Calculations on Ni2CuIn in P4/mmm with LDA+SOC yield a density of electronic states g(E) within roughly 0.2 eV on either side of the Fermi level of 0.336 states/eV per atom.
Calculations on MoP in P6_3/mmc, No. 194 (-2% biaxial strain in the (0001) plane) with DFT-PBEsol yield a density of electronic states g(E) within roughly 0.2 eV on either side of the Fermi level of 0.424 states/eV per atom, an average vF of 6.060 10⁵ m/s, a total energy per atom referenced to zero strain of 13.60 meV per atom and a half-trace of the in-plane stress tensor (compression negative) of -7.933 GPa.
Calculations on Ca5Pd4Au in P4/mmm with hybrid DFT (HSE06) (remark: doubtful) yield a density of electronic states g(E) within roughly 0.2 eV on either side of the Fermi level of 0.299 states/eV per atom.
Calculations on PtTaBr6 in C2/m, No. 12 with hybrid DFT (HSE06) yield a density of electronic states g(E) within roughly 0.2 eV on either side of the Fermi level of 0.284 states/eV per atom.
Calculations on CuGaF4 in P-43m, No. 215 (at 4 GPa) with DFT-PBEsol yield a density of electronic states g(E) within roughly 0.2 eV on either side of the Fermi level of 1.287 states/eV per atom.
Calculations on Ca3GaO in Pm-3m (+1.6% biaxial strain in the (001) plane, other dimensions held) with HSEsol yield a density of electronic states g(E) within roughly 0.2 eV on either side of the Fermi level of 0.519 states/eV per atom, a total energy per atom referenced to zero strain of 4.686 meV per atom and a half-trace of the in-plane stress tensor (compression negative) of 2.082 GPa.
With MS0, we obtain for VSn2S3Te2Se in Cm (on the lattice of TaSn2S3Te2Se) (remark: doubtful) a density of electronic states g(E) within roughly 0.2 eV on either side of the Fermi level of 0.345 states/eV per atom.
Calculations on HfCoNiSi2 in I-4m2, No. 119 with vdW-DF-C09 yield a density of electronic states g(E) within roughly 0.2 eV on either side of the Fermi level of 0.754 states/eV per atom and a highest spin magnetic moment among all atomic sites of 0.000 μ_B.